Simulation summary

monoclinic Rb2Li2PuO4 (space group C2/m) / r2SCAN / formation enthalpy -2.33 eV per atom
C6H16Cl2N2O3 (space group P21) / r2SCAN+rVV10 and r2SCAN / Froehlich coupling parameter of the electron polaron 3.80 / polaron binding energy for electrons 150 meV / electron effective mass including polaronic renormalisation 2.6 m0 / Fröhlich electron-phonon coupling parameter for holes 9.71 / average LO phonon energy 37 meV
monoclinic RbAg(NO3)2 (space group P2_1/c) / r2SCAN / B/G 2.50 / P-wave velocity V_P 3.27 km s⁻¹ / shear wave velocity 1.67 km s⁻¹ / Debye sound velocity v_D 1.87 km s⁻¹ / Debye temperature 228 K / amorphous limit of the lattice thermal conductivity 0.62 W/(m K)
dolomite-type MgSn(BO3)2, Be_B, growth conditions giving the lowest defect formation energy / r2SCAN with HSE06 band edges / formation energy (charge +3, Fermi level at VBM) 1.17 eV / formation energy (charge +2, Fermi level at VBM) 1.07 eV / formation energy (charge 0, Fermi level at VBM) 2.12 eV / formation energy (charge -1, Fermi level at VBM) 4.12 eV
rhombohedral GdY2Ni9 (space group R-3m) / r2SCAN / shear modulus 60 GPa / Young modulus 158 GPa
monoclinic AsS2 (space group P2_1), for T = 300 K / r2SCAN+rVV10 / intragrain lattice thermal conductivity along a for a grain size of 100 nm 1.3 W/(m K) / lattice contribution to the thermal conductivity along b within one grain of size 100 nm 0.87 W/(m K) / intragranular κ_lat along the c axis (grain size 100 nm) 1.5 W/(m K)
tetragonal LaAuAsO (space group P4/nmm) / r2SCAN / abs. cross section per particle volume (small sphere in water, 400–700 nm) 4.2 μm²/μm³ / abs. cross section per particle volume (small sphere in water, 700–1350 nm) 14 μm²/μm³
rhombohedral Au12Zn6In (space group R-3) / r2SCAN / average volume per atom 16.7 Å³ per atom
rhombohedral GaAlO2 (space group R-3m) / r2SCAN / gallium 4s occupation number per atom 0.8 / E_F-referenced center of mass of the occupied Ga 4s partial DOS -7.18 eV / gallium 4p occupation number per atom 1.6 / E_F-referenced center of mass of the occupied Ga 4p partial DOS -4.35 eV / aluminum 3p occupation number per atom 0.6 / E_F-referenced center of mass of the occupied Al 3p partial DOS -6.58 eV
rutile SnO2 (space group P42/mnm), Nb on Sn's site next to Sb on Sn's site / PBE0 / ε(2+/+) − E_v 3.16 eV
FrHF3 (space group P21/c) / r2SCAN / hull distance 15 meV/atom / density 4.61 g/cm³ / formation energy with SOC -1.898 eV per atom
orthorhombic LiScGeS4 (space group Pnma) / HSE06 / calculated E_g 2.32 eV